First-principles data

CaCrH5 (space group Pnma) | r2SCAN meta-GGA | first-neighbor distance r(Cr–H): 1.66 Å | first-neighbor distance r(Ca–H): 2.36 Å
SrZnAl2 (space group Cmcm) | r2SCAN meta-GGA | spectral reflectance R(λ) at 450 nm: 60 % | spectral reflectance R(λ) at 550 nm: 57 % | spectral reflectance R(λ) at 633 nm: 56 % | spectral reflectance R(λ) at 650 nm: 56 %
ZnC4N6 (space group Pnma) | r2SCAN+SOC | Eg (r2SCAN+SOC): 5.15 eV
MgZn3O4 (space group Pmn21), Li substituting for Mg (Li_Mg) | DD-RSH-CAM (remark: further charges may be stable) | (0/−1) defect level above the top of the valence band: 1.83 eV | (0/−1) defect level below the bottom of the conduction band: 3.06 eV